{"compound": "Li2ClF", "space_group": "P4/nmm", "method": "DFT-r2SCAN", "electrons per atom (filled shells, Cl 3p)": 5.7, "band centre from the valence band top (filled shells, Cl 3p) [eV]": -0.93, "electrons per atom (filled shells, F 2p)": 5.8, "band centre from the valence band top (filled shells, F 2p) [eV]": -3.36}
{"compound": "ScSe2Br2", "space_group": "P-1", "method": "r2SCAN+rVV10", "hole density of states mass [m_e]": 9.1, "effective density of valence states at 300 K [per cm³]": 6.9e+20, "distance to the next valence band [eV]": 0.36}
{"compound": "Ba2RhCuSb2", "space_group": "P-6m2", "method": "r2SCAN+rVV10", "interband ε2 (0.5 eV)": 9.9, "interband ε2 (0.75 eV)": 4.2, "interband ε2 (1 eV)": 21, "interband ε2 (1.25 eV)": 6.7, "interband ε2 (1.5 eV)": 7.5, "interband ε2 (2 eV)": 8.3}
{"compound": "vanadium carbide (001) with an aluminum(001) overlayer", "method": "r2SCAN+rVV10", "remark": "this method failed its lab check", "work of separation [J/m²]": 1.87, "work of adhesion (at most twice the metal's surface energy) [J/m²]": 1.87, "contact angle [degrees]": 56}
{"compound": "TaPt2", "space_group": "Immm", "method": "DFT-r2SCAN", "density [g/cm³]": 20.01, "energy above competing phases [meV/atom]": 17, "cohesive energy [eV/atom]": 7.24, "states at Fermi level [per eV per atom]": 0.50}
{"compound": "BaMg3TiN4", "space_group": "Cm", "method": "DFT-r2SCAN", "remark": "signs depend on the cell's orientation", "electrons' part of the Pockels coefficient (r42) [pm/V]": -1.87, "electrons' part of the Pockels coefficient (r23) [pm/V]": -1.86, "electrons' part of the Pockels coefficient (r31) [pm/V]": -1.98, "electrons' part of the Pockels coefficient (r53) [pm/V]": -1.85, "electrons' part of the Pockels coefficient (r33) [pm/V]": -0.84, "electrons' part of the Pockels coefficient (r62) [pm/V]": 0.29}
{"compound": "francium zirconium tungsten oxide (Fr2ZrW3O12)", "space_group": "C2", "system": "zirconium on the tungsten site, multiplicity 4, Wyckoff letter c, fractional position 0.25, 0.73, 0.98", "method": "r2SCAN with HSE06 band edges", "unpaired electrons (charge +1)": 1, "unpaired electrons (charge 0)": 0.00, "unpaired electrons (charge -2)": 0.00}
{"compound": "Cs5NaH4F2", "space_group": "Cmmm", "method": "SevenNet-l3i5 (machine-learned potential)", "shear modulus (Hill average) [GPa]": 7.81, "Young's modulus (Hill average) [GPa]": 18.81, "highest zone-centre vibration of the computed cell [cm⁻¹]": 661.4, "Poisson's ratio (Hill average)": 0.205, "longitudinal speed of sound in a polycrystal [km/s]": 2.469, "transverse speed of sound in a polycrystal [km/s]": 1.504}
{"compound": "yttrium palladium sulfide (Y2PdS)", "space_group": "Cmcm", "method": "DFT-r2SCAN", "shear modulus [GPa]": 43.8, "Young's modulus [GPa]": 113, "Poisson ratio": 0.30, "density [g/cm³]": 5.97, "hydrostatic bulk modulus [GPa]": 92.0, "universal anisotropy index": 0.81}
{"compound": "tungsten diselenide", "space_group": "P63/mmc", "method": "PBEsol, with the gap widened to HSE06's", "electronic permittivity with the gap widened to HSE06's": 12.1, "static permittivity with the gap widened to HSE06's": 12.4}
{"compound": "cobalt nickel germanide (Co2NiGe2)", "space_group": "R3m", "method": "HSE12", "calculated band gap [eV]": 0.00}
{"compound": "Tb2NpN4", "space_group": "Pbam", "method": "r2SCAN shifted to the HSE06 gap", "remark": "4f levels left out", "calculated onset above band gap [eV]": 0.69, "onset of direct absorption at 10 per μm [eV]": 3.53, "direct absorption at 589 nm [per μm]": 0.00, "efficiency of an ideal solar cell 0.5 μm thick by direct absorption [%]": 5.4}